Simulation summary

With r2SCAN+rVV10, we obtain for pyrite-type MnSe2 (Pa-3) (remark: in its own antiferromagnetic order) a net moment per formula unit of 0.00 μB. Calculations on Sc6RhTe2 (P-62m) with r²SCAN (remark: the magnetic order is undecided) yield a net moment per formula unit of 0.98 μB. Calculations on K6Tl3Hg10VS20 (C2) with r²SCAN yield a net moment per formula unit of 0.00 μB. With rVV10, we obtain for Pb2MnO4 (P-421c) (remark: in its own antiferromagnetic order) a net moment per formula unit of 0.00 μB. With r²SCAN, we obtain for Cs4TiF10 (C2) a net moment per formula unit of 0.00 μB. With GGA-PBEsol, we obtain for NbFe6Ge6 (P6/mmm) (remark: other calculations of this phase find no net moment) a net moment per formula unit of 11.24 μB. Calculations on SrSnGeSe3S (P21/m) with r2SCAN+rVV10 yield a net moment per formula unit of 0.00 μB. Calculations on Zn4TeSe2S (I-42m) with HSE06 yield a net moment per formula unit of 0.00 μB. Calculations on EuGa2H8 (I-4) with r²SCAN yield a net moment per formula unit of 7.00 μB. Calculations on ZrFeAl4 (Cmcm) with r²SCAN yield a net moment per formula unit of 0.00 μB. Calculations on Mg4MoSiO9 (P-4m2) with GGA-PBE yield a net moment per formula unit of 0.00 μB. Calculations on UPd2Si2 (I4/mmm) with LDA+SOC yield a net moment per formula unit of 0.00 μB. Calculations on Pd2CrO5 (C2/m) with r²SCAN yield a net moment per formula unit of 0.00 μB. With r2SCAN+U, we obtain for Ba3MnO4 (Immm) a net moment per formula unit of 0.00 μB. With r2SCAN+D3(BJ), we obtain for HfVSe2Te2 (P2/m) (remark: another spin order may be lower) a net moment per formula unit of 1.32 μB. With r²SCAN, we obtain for HfNiSb (Pnma) a net moment per formula unit of 0.00 μB.